DFT results

compound; symmetry; method; result
La6Ge2PTe3; C2/m, monoclinic; r2SCAN+rVV10; "plasma frequency 2.54 eV; RMS Fermi velocity 5.74 ×10⁵ m/s; ρ0 × λ 44.7 ×10⁻¹⁶ Ω m²; min. plasma freq. 2.18 eV; ωp,max 2.83 eV; ρλ product along the best axis 37.5 ×10⁻¹⁶ Ω m²"
Sc2HfNi4Ge2Si2; Immm, orthorhombic; r2SCAN; "plasma frequency 2.75 eV; RMS Fermi velocity 2.73 ×10⁵ m/s; ρ0 × λ 20.8 ×10⁻¹⁶ Ω m²; min. plasma freq. 2.31 eV; ωp,max 3.39 eV; ρλ product along the best axis 16.7 ×10⁻¹⁶ Ω m²"
Sr3Pt2P3; Cmcm, orthorhombic; r2SCAN; "plasma frequency 2.54 eV; RMS Fermi velocity 4.48 ×10⁵ m/s; ρ0 × λ 38.7 ×10⁻¹⁶ Ω m²; min. plasma freq. 1.24 eV; ωp,max 4.03 eV; ρλ product along the best axis 17.3 ×10⁻¹⁶ Ω m²"
LaCu4Zn; F-43m, cubic; r2SCAN; "plasma frequency 4.26 eV; RMS Fermi velocity 4.56 ×10⁵ m/s; ρ0 × λ 13.0 ×10⁻¹⁶ Ω m²"
Mg4In2Sn3; P-1, triclinic; r2SCAN; "plasma frequency 6.48 eV; RMS Fermi velocity 9.66 ×10⁵ m/s; ρ0 × λ 12.1 ×10⁻¹⁶ Ω m²; min. plasma freq. 6.02 eV; ωp,max 6.80 eV; ρλ product along the best axis 11.3 ×10⁻¹⁶ Ω m²"
La5SnBi4; I4/m, tetragonal; r2SCAN+rVV10; "plasma frequency 2.44 eV; RMS Fermi velocity 4.02 ×10⁵ m/s; ρ0 × λ 36.4 ×10⁻¹⁶ Ω m²; min. plasma freq. 2.19 eV; ωp,max 2.86 eV; ρλ product along the best axis 25.6 ×10⁻¹⁶ Ω m²"
Mg5RhAg4; P4/mmm, tetragonal; r2SCAN; "plasma frequency 6.67 eV; RMS Fermi velocity 10.1 ×10⁵ m/s; ρ0 × λ 11.7 ×10⁻¹⁶ Ω m²; min. plasma freq. 6.45 eV; ωp,max 6.77 eV; ρλ product along the best axis 11.4 ×10⁻¹⁶ Ω m²"
BaNiSn2; Cmmm, orthorhombic; r2SCAN; "plasma frequency 4.03 eV; RMS Fermi velocity 5.35 ×10⁵ m/s; ρ0 × λ 16.7 ×10⁻¹⁶ Ω m²; min. plasma freq. 1.82 eV; ωp,max 4.88 eV; ρλ product along the best axis 11.8 ×10⁻¹⁶ Ω m²"